Computed values

Mg6Ga2N (P4/mmm) by r²SCAN → unit cell volume (9 atoms) 156.2 Å³
CdCu2ZnO4 (Imm2) by r2SCAN+rVV10 → unit cell volume 199.9 Å³, number of formula units Z 2
Ba5Bi2O2 (C2/m) by r2SCAN+rVV10 → volume of the unit cell (18 atoms) 615.6 Å³, volume per atom 34.20 Å³
MgTiZn2 (Fm-3m) by TPSS → cell volume (16 atoms) 249.6 Å³
La3CoBi (I4/mcm) by MACE-MPA-0 (machine-learned potential) (remark: doubtful) → unit-cell volume 595.2 Å³, number of formula units Z 4
BiSc2O3F3 (P31m) by r2SCAN+rVV10 → unit cell volume (Z = 1) 126.7 Å³
Na23Tb3Mn10O36 (P1) by r2SCAN+U → cell volume 782.6 Å³, number of atoms in the cell 72, volume per atom 10.87 Å³
Y5SbP4 (Immm) by MACE-MPA-0 (machine-learned potential) → cell volume 483.3 Å³, number of formula units Z 2, volume per atom 24.17 Å³
MgZrCd (P4/nmm) by PET-MAD-S 1.6 (machine-learned potential) (remark: doubtful: it relaxed to a cell whose proportions differ from the given one's by over 8%) → unit cell volume 130.7 Å³, number of formula units Z 2
Ca3PbF8 (Pm-3m) by PET-OMAD-S (machine-learned potential) → conventional cell volume (Z = 1) 170.8 Å³, volume per atom 14.23 Å³
NaBiSe2 (R3m) by PET-OMat-S (machine-learned potential) → volume of the conventional unit cell (hexagonal axes, 12 atoms) 435.1 Å³
RuWO5 (C2/c) by GGA-PBEsol → unit cell volume (28 atoms) 342.0 Å³
Mg2IrTcO6 (R3) by r²SCAN → cell volume (hexagonal axes) 312.9 Å³, number of atoms in the cell 30
Ba3Fe2CuO8 (Pmmm) by r²SCAN → unit cell volume 183.3 Å³, number of atoms in the cell 14, volume per atom 13.09 Å³
SnSi3GeC5 (C222_1) by GGA-PBE → unit cell volume 477.4 Å³, number of formula units Z 4, volume per atom 11.93 Å³
TiIr (Cmmm) by SOGGA → unit cell volume 115.7 Å³, number of atoms in the cell 8